Calculated properties

compound, space group, functional, result
calcium yttrium iridium oxide (Ca2YIrO6), P21/c, r²SCAN, calcium 3d density of states at the Fermi energy per eV per calcium atom 0.032; yttrium 4d density of states at the Fermi energy per eV per yttrium atom 0.084; iridium 5d density of states at the Fermi energy per eV per iridium atom 1.59; oxygen 2p density of states at the Fermi energy per eV per oxygen atom 0.17
Y3Pt4Al2 intermetallic, C2/m, r²SCAN, yttrium 4d density of states at the Fermi energy per eV per yttrium atom 0.65; platinum 5d density of states at the Fermi energy per eV per platinum atom 0.17; aluminum 3p density of states at the Fermi energy per eV per aluminum atom 0.48
TaMo3 intermetallic, Cmmm, r²SCAN, tantalum 5d density of states at the Fermi energy per eV per tantalum atom 0.26; molybdenum 4d density of states at the Fermi energy per eV per molybdenum atom 0.42
TiTaCrRh intermetallic, F-43m, r²SCAN, titanium 3d density of states at the Fermi energy per eV per titanium atom 0.26; tantalum 5d density of states at the Fermi energy per eV per tantalum atom 0.21; chromium 3d density of states at the Fermi energy per eV per chromium atom 0.24; rhodium 4d density of states at the Fermi energy per eV per rhodium atom 0.22
La3Au4Zn4, Immm, r²SCAN, lanthanum 5d density of states at the Fermi energy per eV per lanthanum atom 1.29; lanthanum 4f density of states at the Fermi energy per eV per lanthanum atom 0.15; gold 5d density of states at the Fermi energy per eV per gold atom 0.059; zinc 3d density of states at the Fermi energy per eV per zinc atom 0.009
Sc2RuCu2 intermetallic, I4/mmm, r²SCAN, scandium 3d density of states at the Fermi energy per eV per scandium atom 0.50; ruthenium 4d density of states at the Fermi energy per eV per ruthenium atom 0.22; copper 3d density of states at the Fermi energy per eV per copper atom 0.051
CaSc4Ni5 intermetallic, P4/mmm, r²SCAN, calcium 3d density of states at the Fermi energy per eV per calcium atom 0.43; scandium 3d density of states at the Fermi energy per eV per scandium atom 0.50; nickel 3d density of states at the Fermi energy per eV per nickel atom 0.37
tungsten cobalt phosphide (W2CoP3), C2/m, r²SCAN, tungsten 5d density of states at the Fermi energy per eV per tungsten atom 0.61; cobalt 3d density of states at the Fermi energy per eV per cobalt atom 0.72; phosphorus 3p density of states at the Fermi energy per eV per phosphorus atom 0.14
EuGe2O5, C2/c, r²SCAN, europium 5d density of states at the Fermi energy per eV per europium atom 0.013; europium 4f density of states at the Fermi energy per eV per europium atom 3.17; germanium 4s density of states at the Fermi energy per eV per germanium atom 0.026; germanium 4p density of states at the Fermi energy per eV per germanium atom 0.005; oxygen 2p density of states at the Fermi energy per eV per oxygen atom 0.016
TaNbZn4, F-43m, r²SCAN, tantalum 5d density of states at the Fermi energy per eV per tantalum atom 0.68; niobium 4d density of states at the Fermi energy per eV per niobium atom 0.88; zinc 3d density of states at the Fermi energy per eV per zinc atom 0.015
Ca2HfIr4Ge3, P-4m2, r²SCAN, calcium 3d density of states at the Fermi energy per eV per calcium atom 0.32; hafnium 5d density of states at the Fermi energy per eV per hafnium atom 0.51; iridium 5d density of states at the Fermi energy per eV per iridium atom 0.36; germanium 4s density of states at the Fermi energy per eV per germanium atom 0.051; germanium 4p density of states at the Fermi energy per eV per germanium atom 0.30
CoNi intermetallic, P4/nmm, r²SCAN, cobalt 3d density of states at the Fermi energy per eV per cobalt atom 0.69; nickel 3d density of states at the Fermi energy per eV per nickel atom 0.81
BaSr3Al8 intermetallic, P3m1, r²SCAN, barium 5d density of states at the Fermi energy per eV per barium atom 0.45; strontium 4d density of states at the Fermi energy per eV per strontium atom 0.41; aluminum 3p density of states at the Fermi energy per eV per aluminum atom 0.34
Ti5MnIr6 intermetallic, Immm, r²SCAN, titanium 3d density of states at the Fermi energy per eV per titanium atom 0.77; manganese 3d density of states at the Fermi energy per eV per manganese atom 0.48; iridium 5d density of states at the Fermi energy per eV per iridium atom 0.23
palladium antimonide (Pd13Sb2), P-1, r²SCAN, palladium 4d density of states at the Fermi energy per eV per palladium atom 0.54; antimony 5s density of states at the Fermi energy per eV per antimony atom 0.12; antimony 5p density of states at the Fermi energy per eV per antimony atom 0.29
Y5As4S, I4/m, r²SCAN, yttrium 4d density of states at the Fermi energy per eV per yttrium atom 0.30; arsenic 4s density of states at the Fermi energy per eV per arsenic atom 0.001; arsenic 4p density of states at the Fermi energy per eV per arsenic atom 0.063; sulfur 3p density of states at the Fermi energy per eV per sulfur atom 0.035